{"formula": "film of CuSe₂ (010) (Pnnm) on HgCdO₂ (010) (C2/m)", "xc": "r²SCAN+rVV10", "shortest film–substrate distance [Å]": 2.10, "interfacial dipole shift [eV]": 0.38}
{"formula": "La2MgAu3Ge4", "sg": "P-4m2", "xc": "r2SCAN meta-GGA", "average volume per atom [Å³ per atom]": 21}
{"formula": "Mg5Cu", "sg": "P4/mmm", "xc": "r2SCAN meta-GGA", "reflectance at 450 nm [%]": 89, "reflectance at 550 nm [%]": 89, "reflectance at 633 nm [%]": 88, "reflectance at 650 nm [%]": 88}
{"formula": "C₆H₁₁N₇O₄", "sg": "P-1, triclinic", "xc": "r²SCAN+rVV10", "2p orbital population per N atom (occupied states)": 3.7, "DOS-weighted average of E − E_VBM over occupied N 2p states [eV]": -6.03}
{"formula": "AlBiSr₂S₅", "sg": "Cmc2₁, orthorhombic", "xc": "r2SCAN meta-GGA", "optical permittivity ε_opt": 5.86, "ε_ion": 14.8, "optical index n": 2.42, "birefringence δ": 0.204, "reflectance in the transparent region below the gap": 0.172, "electronic polarisability [Å³ per formula unit]": 32.7}
{"formula": "CrN2", "sg": "P-6m2", "case": "at 300 K", "xc": "r2SCAN meta-GGA", "median MFP of heat-carrying phonons [nm]": 170, "median speed of heat-carrying phonons [km/s]": 6.2, "κ-weighted median phonon relaxation time [ps]": 24}
{"formula": "SmNiGa4", "sg": "Cmcm", "xc": "r2SCAN meta-GGA", "5d orbital population per Sm atom (occupied states)": 2.4, "DOS-weighted average of E − EF over occupied Sm 5d states [eV]": -2.84, "3d orbital population per Ni atom (occupied states)": 8.9, "DOS-weighted average of E − EF over occupied Ni 3d states [eV]": -2.38, "4s orbital population per Ga atom (occupied states)": 1.1, "DOS-weighted average of E − EF over occupied Ga 4s states [eV]": -6.55}
{"formula": "Cu2AuIn", "sg": "Pmmn", "xc": "r2SCAN meta-GGA", "interband part of Im ε(ω) at a photon energy of 3 eV": 11, "interband part of Im ε(ω) at a photon energy of 5 eV": 4.7}
{"formula": "GaInSSe", "sg": "R3m, rhombohedral", "xc": "r²SCAN0", "calculated bandgap energy [eV]": 2.5}
{"formula": "K₃SmP₂O₈", "sg": "P2₁/m, monoclinic", "xc": "HSE06 hybrid DFT", "remark": "4f levels left out", "calculated smallest direct gap [eV]": 6.89}
{"formula": "NiCo₂Ru", "sg": "R3m, rhombohedral", "xc": "DFT (PBEsol)", "bulk modulus B0 [GPa]": 253}
{"formula": "Sn₂Hg₂Sr", "sg": "C2/m, monoclinic", "xc": "r2SCAN meta-GGA", "intraband plasma frequency [eV]": 2.89, "RMS Fermi velocity [×10⁵ m/s]": 6.81, "bulk resistivity × electron mean free path [×10⁻¹⁶ Ω m²]": 41.8, "smallest intraband plasma frequency [eV]": 2.48, "maximum Drude plasma frequency [eV]": 3.17, "ρ0λ along the best axis [×10⁻¹⁶ Ω m²]": 33.7}
{"formula": "In₃Ag₂RhMg₃", "sg": "P-62m, hexagonal", "xc": "r2SCAN meta-GGA", "D(EF) [per eV per atom]": 0.28}
{"formula": "V₃ICl₇", "sg": "P3m1, trigonal", "xc": "r²SCAN+U+rVV10", "average volume per atom [Å³ per atom]": 25}
{"formula": "polar orthorhombic HfO₂", "sg": "Pca2₁, orthorhombic", "case": "Sr–Sr complex (Sr_Hf–Sr_Hf)", "xc": "PBE0", "charge-state transition level (-/0) referenced to the VBM [eV]": 1.30, "charge-state transition level (2-/-) referenced to the VBM [eV]": 1.53, "charge-state transition level (4-/2-) referenced to the VBM [eV]": 2.15}
{"formula": "FeSc₆Te₂", "sg": "P-62m, hexagonal", "xc": "r2SCAN meta-GGA", "log-log slope of magnetic moment versus volume": 0.99, "incompressibility K [GPa]": 70.3}